Computed values

Compound & Space group & Method & C$_{44}$ [GPa] & Hill-averaged Poisson ratio & Polycrystalline longitudinal sound velocity [km/s] & Shear sound speed (polycrystalline) [km/s] & Debye characteristic temperature from elastic data [K] \\
\hline
tetragonal CuAl$_7$ & P4/mmm, no. 123 & PBEsol & 42.17 & 0.328 & 6.400 & 3.241 & 434.5 \\